DFT results

When Ti substituting for Ag (6-fold site) in Ag4TeO4S (P213) (1 in 16) is calculated with CAM-B3LYP (remark: doubtful), the computed largest Eg near the Fermi energy is 3.534 eV and the computed HOMO-LUMO energy gap ΔEHL is 3.534 eV.
When the (101) surface of orthorhombic UPtGe (#44) (2 Ge termination above 2 Pt) is calculated with r2SCAN, the WF is 5.1 eV.
When monoclinic K4NiPdSe4 (#12) is calculated with MACE-MPA-0 (machine-learned potential) (remark: without LO-TO splitting), the ω_max(Γ) is 261 cm^-1.
We ran r2SCAN on orthorhombic GdFeB4 (#55) and found that its E_f is -0.5 eV/atom.
When mobile holes (h⁺) in triclinic Na3H5Se4O16 (#2) is calculated with HSE06 + SOC (remark: The holes are so heavy that they may hop rather than move in bands, which the calculation assumes), the Seebeck coefficient α for a doping density of 1e+18/cm³ at 600 K is 853 μV K⁻¹, the Seebeck coefficient α for a doping density of 1e+19/cm³ at 600 K is 655 μV K⁻¹, the Seebeck coefficient α for a doping density of 1e+20/cm³ at 600 K is 456 μV K⁻¹ and the Seebeck coefficient α for a doping density of 1e+21/cm³ at 600 K is 257 μV K⁻¹.
When Zn on the Fe site in rhombohedral Nb2V3Fe (#166) (site fraction 1/4) is calculated with SCAN+rVV10 (remark: doubtful: it includes the strain energy of another functional's geometry), the energy of substitution is 0.5 eV.
When monoclinic NaLiIn2I4 (#10) is calculated with r2SCAN+rVV10, the electron effective mass me* at 7° to [101] is 0.27 m₀, the me* along b is 0.62 m₀ and the electron effective mass me* at 11° to [10−1] is 0.68 m₀.
When cubic Y3MgC (#221) is calculated with r2SCAN, from the Fermi surface, the directionally averaged Drude plasma energy is 2.11 eV.
We ran r2SCAN shifted to the HSE06 gap + SOC on Ba3Sr3Bi2N2 (P63/mmc) and found that its computed excess of the optical onset over the energy gap is 0.09 eV, its direct absorption onset at α = 10 μm⁻¹ is 1.68 eV, its absorption coefficient at 589 nm from direct transitions is 18 per μm and its ideal PCE at 0.5 μm absorber thickness (direct transitions only) is 29.9 %.
We ran r2SCAN+rVV10 on K2S2 (P63/mmc) and found that its Bader partial charge averaged over K sites is 0.81 e and its Bader partial charge averaged over S sites is -0.81 e.
When orthorhombic CaMg5In6 (#71) is calculated with r2SCAN, the Bader partial charge averaged over Ca sites is 1.26 e, the Bader partial charge averaged over Mg sites is 1.38 e and the Bader partial charge averaged over In sites is -1.36 e.
We ran r2SCAN+rVV10 on a Ta(110)/rock salt-type MgO(001) stack and found that its interfacial separation is 2.54 Å.